Crystal	Symmetry	Case	Functional	Remark	Result
ZrPtO₄	No. 109	-	r²SCAN	-	lowest zone-centre optic mode frequency (negative when imaginary) 92.61 cm^-1
Ba2Al4Si3Sn	P-4m2	-	HSE	-	lowest zone-centre optic mode frequency (negative when imaginary) 56.95 cm^-1
TiWAl	I4mm	-	SevenNet-l3i5 (machine-learned potential)	doubtful: it relaxed to a cell whose proportions differ from the given one's by over 8%	lowest zone-centre optic mode frequency (negative when imaginary) 163.0 cm^-1
PbB2HfO6	R-3	-	GGA-PBEsol	-	lowest zone-centre optic mode frequency (negative when imaginary) 73.63 cm^-1; mean clamped-ion dielectric constant 4.184; mean long-wavelength refractive index 2.046; birefringence n∥ − n⊥ relative to the optic axis -0.113
Ti6Al2O	P-3m1	-	vdW-DF-cx	-	lowest zone-centre optic mode frequency (negative when imaginary) 86.04 cm^-1
Zn6HfO8	Fm-3m	-	HSE	-	lowest zone-centre optic mode frequency (negative when imaginary) 42.74 cm^-1
La₂Rh	No. 166	-2.4% equibiaxial strain in (0001)	GGA-PBEsol	-	lowest zone-centre optic mode frequency (negative when imaginary) 65.15 cm^-1
Al₂InP₃	No. 182	-	r²SCAN	-	lowest zone-centre optic mode frequency (negative when imaginary) -42.32 cm^-1